Ba₅C₂CuO₂ (Immm) by r2SCAN meta-GGA → unit cell volume (20 atoms) 629.6 Å³, volume per atom 31.48 Å³
NiAs-type BiPt (P6₃/mmc) by BEEF-vdW → unit cell volume (Z = 2) 98.41 Å³, volume per atom 24.60 Å³
Cr₂Ir₅Ni (I4/mmm) by PET-OMat-S (machine-learned potential) → unit cell volume 217.4 Å³, number of atoms in the cell 16
La₂O₆SrZr (P2₁/c) by DFT (PBEsol) → unit cell volume (Z = 2) 311.2 Å³, volume per atom 15.56 Å³
antifluorite K₂Te by r2SCAN+D3(BJ) → unit cell volume 530.6 Å³, number of formula units Z 4
GePt (P6₃mc) by DFT-LDA → unit cell volume 65.74 Å³, number of formula units Z 2
BaO₆SrTi₂ (P4/mmm) by rigid-ion Morse (force field) → unit cell volume (10 atoms) 124.5 Å³
FeGeIrMn₆ (Pmn2₁) by r2SCAN meta-GGA → unit cell volume (18 atoms) 245.5 Å³